DFT results

Formula; Method; Remark; Result
Nb3Zr on a HfSiO4 substrate; r2SCAN with HSE06 band edges; "a learned potential made the glass; doubtful"; p-SBH 4.816 eV
PbI2 monolayer in contact with Nb(100); r2SCAN+rVV10 with HSE06 band edges; "the sheet didn't stay whole; this method failed a lab check: a barrier's change between two contacts, against spectra"; p-SBH 1.58 eV
Ni on a HfSiO4 substrate; r2SCAN with HSE06 band edges; "a learned potential made the glass; doubtful"; p-SBH 4.324 eV
film of BGaO3 on GaN; r2SCAN with hybrid band edges; a learned potential made the glass; valence band offset (barrier for holes) 1.594 eV
Co3Ba on a ZrO2 substrate; r2SCAN with HSE06 band edges; "a learned potential made the glass; doubtful"; p-SBH 4.329 eV
Pd3Tl on an Al2O3 substrate; r2SCAN with HSE06 band edges; "a learned potential made the glass; doubtful"; p-SBH 3.88 eV
AgIr on a ZrO2 substrate; r2SCAN with HSE06 band edges; "a learned potential made the glass; doubtful"; p-SBH 3.79 eV
crystalline AlW on an Al2O3 substrate, with 2 interfacial O atoms per nm²; r2SCAN with HSE06 band edges; "a learned potential made the glass; doubtful"; p-SBH 4.379 eV
crystalline LuZr on a ZrO2 substrate, with 2 interfacial O atoms per nm²; r2SCAN with HSE06 band edges; "a learned potential made the glass; doubtful"; p-SBH 4.401 eV
Pm-3m Ba3SnO(110) on I-43d Bi4Ge3O12(110); r2SCAN+rVV10 with HSE06 band edges; this method failed a lab check: a barrier's change between two metals on one substrate; p-SBH 2.70 eV